Simulation summary

r²SCAN gives Ca₃PdSn₅ (space group P6̄2m) a computed band gap with spin-orbit coupling of 0.00 eV.
r²SCAN predicts that Ca₂AgAu₄Ge₃ (space group P4̄m2) has a computed band gap with spin-orbit coupling of 0.00 eV.
HSE gives Sb (space group Imm2) a computed band gap with spin-orbit coupling of 0.00 eV. Experiment gives Sb (amorphous) a band gap of 0.1 eV.
HSE predicts that the random-alloy phase of Zn₀.₆₅Mg₀.₃₅WO₄ (space group P2/c) has a computed band gap with spin-orbit coupling of 4.54 eV, a computed least direct gap of 4.59 eV and a computed gap bowing of 0.16 eV.
HSE predicts that Li₆Ba₈Mg₂NF₂₃ (space group I4/mmm) has a computed band gap with spin-orbit coupling of 3.73 eV.
r²SCAN gives WNi₃Pt₁₂ (space group P4/mmm) a computed band gap with spin-orbit coupling of 0.00 eV.
r²SCAN gives Ca3Au2Zn9 (space group Immm) a computed band gap with spin-orbit coupling of 0.00 eV.
HSE gives Y₅BiS₄ (space group C2/m) a computed band gap with spin-orbit coupling of 0.00 eV.
r²SCAN predicts that CaTaPd₆ (space group P4/mmm) has a computed band gap with spin-orbit coupling of 0.00 eV.
r²SCAN gives ZrTaP (space group Pnma) a computed band gap with spin-orbit coupling of 0.00 eV.
HSE predicts that Pa₂Co₆C (space group Fm3̄m) has a computed band gap with spin-orbit coupling of 0.00 eV.
HSE predicts that the random-alloy phase of Mg₀.₇₄₃Hg₀.₂₅₇Te (space group F4̄3m) has a computed band gap with spin-orbit coupling of 1.87 eV and a computed gap bowing of 1.67 eV.